r²SCAN+rVV10 run on CaZn2P2 in P-3m1 finished: net magnetization = 0.00 μB per atom
r²SCAN+U run on vanadium(IV) oxide in P21/c finished: elastic constant C11 = 286 GPa, elastic constant C12 = 139 GPa, elastic constant C13 = 147 GPa, elastic constant C22 = 318 GPa, elastic constant C23 = 153 GPa, elastic constant C33 = 285 GPa
r²SCAN+rVV10 run on P63/mmc Zn(10-10) on I4/mcm Mo5Si3(101) finished: W_sep = 3.01 J/m², minimum atom–atom distance between film and substrate = 2.49 angstrom, work function of the film minus that of the substrate = -0.17 eV
r²SCAN with HSE06 band edges run on Na2HfSi2O7 in P-1, vacancy on the O sublattice, Wyck. 2i, x/a = 0.32, y/b = 0.78, z/c = 0.04 finished: trap level Et − Ev (2+/0) = 3.43 eV, trap depth Ec − Et (2+/0) = 3.05 eV, trap level Et − Ev (0/1-) = 6.12 eV, trap depth Ec − Et (0/1-) = 0.36 eV
r²SCAN run on ordered Ba0.5Ca0.5Pd2 in F-43m finished: position of the reflectivity dip = 440 nm, reflectance at the dip = 42 %
r²SCAN+rVV10 run on La6PdSb2 in P-62m finished: average volume per atom = 31.4 Å3/atom
HSE06 run on SnNb(PO4)2 in C2/m finished: largest unsigned sphere-projected magnetic moment among niobium sites = 0.47 μ_B
r²SCAN run on Ti2CoPdCu2Al2 in P-4m2 finished: density of electronic states at εF = 0.44 per eV per atom
r²SCAN+U run on ZrWO4 in I41/amd finished: dν/dP of the highest-wavenumber mode = 3.0 cm-1/GPa, Grüneisen parameter of the highest-frequency mode = 1.21, minimum Grüneisen coefficient of vibrational modes with wavenumbers of at least 50 cm-1 = 1.19, bulk modulus (K) = 279 GPa
r²SCAN run on CsRb2KSb2O5 in Cm finished: convex hull distance ΔE_hull = 14 meV/atom, cohesive energy (E_coh) = 3.67 eV per atom, crystallographic density Dx = 4.16 g/cm³, SOC-corrected formation energy = -1.640 eV per atom
rVV10 run on scheelite-type SrMoO4 in I41/a finished: formation energy from the elements = -2.77 eV per atom; vs measured: formation enthalpy = -370 kcal/mol (298 K)
GGA-PBEsol run on copper selenophosphate in P-43m, biaxially strained by -1% in the (001) plane (remark: without LO-TO splitting) finished: highest-frequency Γ mode without LO–TO splitting = 312 cm^-1
r²SCAN shifted to the HSE06 gap run on Ca2N2Se in P-1 finished: calculated offset of the absorption onset above the band gap = 0.13 eV, optical absorption edge at 10 μm⁻¹ (direct transitions only) = 2.08 eV, ideal solar cell efficiency η (thickness L = 0.5 μm, direct absorption) = 24.0 %
r²SCAN run on Mg3In3Sn in P63/m finished: width of the photon-energy range with hyperbolic dispersion = 0.00 eV, average interband dielectric loss factor ε″ over the 800–2500 nm band = 108
r²SCAN+rVV10 run on SrPdBr4 in I-4m2 finished: in-plane electron effective mass m*ab = 0.50 m_0, me*[001] = 10 m_0
r²SCAN run on Y4RhIr in C2/c finished: density of electronic states at εF = 0.89 per eV per atom